Computed values

## SiGe(110) covered by Os
r²SCAN results
interface energy: 1.25 J/m²

## Ca2In2S5 (P-3m1, trigonal), -0.8% (0001) biaxial strain
rVV10 results
energy relative to the unstrained cell: 0.933 meV/atom
mean in-plane stress, positive in tension: -0.738 GPa

## MnPdPtZn (I-4m2, tetragonal)
r²SCAN results
states at the Fermi level per eV per atom of its element (Mn 3d): 0.10
states at the Fermi level per eV per atom of its element (Pd 4d): 0.063
states at the Fermi level per eV per atom of its element (Pt 5d): 0.065
states at the Fermi level per eV per atom of its element (Zn 3d): 0.004

## TaRhTe4 (Pmn21, orthorhombic)
r2SCAN+rVV10 results
exfoliation energy: 23.3 meV/Å²
exfoliation energy: 93 meV/atom
layer work function: 4.63 eV
layer thickness between outermost nuclei: 3.97 Å
layer spacing in the crystal: 6.66 Å

## monoclinic silver telluride
r2SCAN with spin–orbit coupling results
remark: The undoped crystal's own electrons and holes change the coefficient by 10 μV/K or more up to 10²⁰ per cm³ at 300 K, up to 10²⁰ at 600 K and up to 10²⁰ at 900 K, and the second set's often at heavier doping and lower temperature too. Those values hang on the overlap, and on giving electrons and holes the same relaxation time. r2SCAN can close a real gap. HSE06 gives these bands a gap of 0.03 eV
undoped Seebeck coefficient (third, 300 K): 171 μV/K
undoped Seebeck coefficient (third, 600 K): 150 μV/K
undoped Seebeck coefficient (third, 900 K): 124 μV/K

## CaYRh6B4 (Pmmm, orthorhombic)
r²SCAN results
volume: 13 Å³ per atom

## Ag3In4 (C2/m, monoclinic)
TM results
formation energy: 0.1 eV per atom

## La4PS3 (I4/mmm)
r²SCAN results
density: 5.43 g/cm³
energy above competing phases: 1 meV/atom
cohesive energy: 5.81 eV/atom
states at Fermi level: 0.47 per eV per atom